Calculated properties

monoclinic C11H14ClNOS in No. 4 by r2SCAN+rVV10 -> V/N 9.9 Å3/atom
rhombohedral KRhSe2 in No. 166 by DFT-PBEsol -> V/N 22.3 Å3/atom